Mn₂CoSi (I-4m2, tetragonal) / PBEsol+DMFT at 600 K with a fixed double counting / relative DMFT spectral weight of the magnetic ions at the poorer gap edge (taken as 0 for no gap or a gap set by a wide band): 0.00 % / mean long-time local moment on manganese in dynamical mean-field theory: 1.92 μ_B